| Formula | Method | Cohesive energy correction ΔE_coh from diffusion quantum Monte Carlo [eV/atom] |
|---|---|---|
| gamma-dicalcium silicate | diffusion Monte Carlo on cohesion (with LDA's fixed nodes, against r2SCAN) | -0.06 |